Simulation summary

| Formula | Symmetry | Method | Result | lab value |
|---|---|---|---|---|
| RhPt5 | P4/mmm | PBEsol+DMFT | Sommerfeld parameter γ 29.712 mJ/(mol K²) | - |
| β-BeI2 | - | r2SCAN+rVV10 | constant-volume heat capacity at 50 K 33.0 J/(mol K); constant-volume heat capacity at 100 K 46.5 J/(mol K); constant-volume heat capacity at 200 K 60.3 J/(mol K); constant-volume heat capacity at 298 K 66.9 J/(mol K); constant-volume heat capacity at 600 K 72.6 J/(mol K); constant-volume heat capacity at 1000 K 74.1 J/(mol K) | BeI2 (phase not stated): heat capacity = 71.1 J/(mol K) (298 K) |